Within r2SCAN+rVV10, ZnAs2F12 (space group P-1) (evaluated at temperature T = 300 K) is found to have a third-order anharmonic force in classically sampled thermal configurations as a percent of the harmonic force of 15, a % of heat-carrying phonon scattering from 4ph processes of 19 and a 100 × κC/(κP + κC) of 17. Within r2SCAN+D4, a (0001)-oriented surface of Rh3Pt2O6 (space group P-3m1) is found to have a γ_surf of 0.3 J m-2.